| Compound | Symmetry | Theory | Remark | Result |
|---|---|---|---|---|
| TbZr3NbGa3 | C2/m | GGA-PBE | 4f moments left out | net magnetic moment 0.00 μB/formula unit |
| LiFe2IO6 | P-31m | r²SCAN | - | net magnetisation 0.00 μB per formula unit |